Ti₃In (Pm3̄m)
functional: PET-OMAD-S (machine-learned potential)
unit cell volume (4 atoms): 69.56 Å³

NiAs-type aluminum arsenide (P6₃/mmc)
functional: GFN1-xTB (tight binding)
remark: doubtful: it relaxed to a cell whose proportions differ from the given one's by over 8%
unit cell volume: 67.04 Å³
number of atoms in the cell: 4